First-principles data

| formula | method | spin polarisation of the current towards the majority spin [%] |
|---|---|---|
| C1b MnAuSn | PBEsol | 94 |